Calculated properties

CdGaSbTe (space group R3m)
functional: r2SCAN+rVV10
vibrational free energy (50 K): 21 meV/atom
vibrational free energy (100 K): 14 meV/atom
vibrational free energy (200 K): -14 meV/atom
vibrational free energy (298 K): -53 meV/atom
vibrational free energy (600 K): -218 meV/atom
vibrational free energy (1000 K): -497 meV/atom

MgNiFe4O8 (space group C2/m)
functional: r2SCAN+U
vibrational free energy (50 K): 69 meV/atom
vibrational free energy (100 K): 68 meV/atom
vibrational free energy (200 K): 62 meV/atom
vibrational free energy (298 K): 48 meV/atom
vibrational free energy (600 K): -29 meV/atom
vibrational free energy (1000 K): -186 meV/atom

Y3LiNa2Se6 (space group C2/m)
functional: r2SCAN+rVV10
vibrational free energy (50 K): 26 meV/atom
vibrational free energy (100 K): 22 meV/atom
vibrational free energy (200 K): 0.0 meV/atom
vibrational free energy (298 K): -32 meV/atom
vibrational free energy (600 K): -176 meV/atom
vibrational free energy (1000 K): -426 meV/atom

ordered CdSe0.5S0.5 (space group P-4m2)
functional: r2SCAN+rVV10
vibrational free energy (50 K): 26 meV/atom
vibrational free energy (100 K): 20 meV/atom
vibrational free energy (200 K): -5 meV/atom
vibrational free energy (298 K): -41 meV/atom
vibrational free energy (600 K): -195 meV/atom
vibrational free energy (1000 K): -459 meV/atom

MoLa3O6 (space group R-3)
functional: r2SCAN+U
vibrational free energy (50 K): 51 meV/atom
vibrational free energy (100 K): 49 meV/atom
vibrational free energy (200 K): 37 meV/atom
vibrational free energy (298 K): 17 meV/atom
vibrational free energy (600 K): -85 meV/atom
vibrational free energy (1000 K): -278 meV/atom

Sr2GeSe2S2 (space group Ama2)
functional: r2SCAN+rVV10
vibrational free energy (50 K): 30 meV/atom
vibrational free energy (100 K): 25 meV/atom
vibrational free energy (200 K): 4 meV/atom
vibrational free energy (298 K): -29 meV/atom
vibrational free energy (600 K): -170 meV/atom
vibrational free energy (1000 K): -418 meV/atom

Mg2CdTe3 (space group Cc)
functional: r2SCAN+rVV10
vibrational free energy (50 K): 25 meV/atom
vibrational free energy (100 K): 18 meV/atom
vibrational free energy (298 K): -46 meV/atom
vibrational free energy (600 K): -204 meV/atom
vibrational free energy (1000 K): -473 meV/atom

VCaF5 (space group C2/c)
functional: r2SCAN+U
vibrational free energy (50 K): 52 meV/atom
vibrational free energy (100 K): 50 meV/atom
vibrational free energy (200 K): 38 meV/atom
vibrational free energy (298 K): 17 meV/atom
vibrational free energy (600 K): -86 meV/atom
vibrational free energy (1000 K): -280 meV/atom

Ni3Li2AsO8 (space group R-3)
functional: r2SCAN+U
vibrational free energy (50 K): 80 meV/atom
vibrational free energy (100 K): 79 meV/atom
vibrational free energy (200 K): 75 meV/atom
vibrational free energy (298 K): 64 meV/atom
vibrational free energy (600 K): -2 meV/atom
vibrational free energy (1000 K): -144 meV/atom

ordered Cu3Ta0.5Nb0.5Te4 (space group P-4m2)
functional: r2SCAN+rVV10
vibrational free energy (50 K): 24 meV/atom
vibrational free energy (100 K): 19 meV/atom
vibrational free energy (200 K): -6 meV/atom
vibrational free energy (298 K): -41 meV/atom
vibrational free energy (600 K): -194 meV/atom
vibrational free energy (1000 K): -456 meV/atom

EuAl2Cl8 (space group P2/c)
functional: r2SCAN+rVV10
vibrational free energy (50 K): 36 meV/atom
vibrational free energy (100 K): 31 meV/atom
vibrational free energy (200 K): 10 meV/atom
vibrational free energy (298 K): -22 meV/atom
vibrational free energy (600 K): -159 meV/atom
vibrational free energy (1000 K): -399 meV/atom

AuMg2Sr (space group Cmcm)
functional: r2SCAN meta-GGA
vibrational free energy (50 K): 24 meV/atom
vibrational free energy (100 K): 18 meV/atom
vibrational free energy (200 K): -6 meV/atom
vibrational free energy (298 K): -42 meV/atom
vibrational free energy (600 K): -195 meV/atom
vibrational free energy (1000 K): -459 meV/atom